{"compound": "Ta2MoCO2", "space_group": "Pm", "method": "HSE06 hybrid DFT", "calculated band-gap energy [eV]": 0.00}
{"compound": "Ti3Te4", "space_group": "P63/m", "method": "HSEsol", "calculated band-gap energy [eV]": 0.00}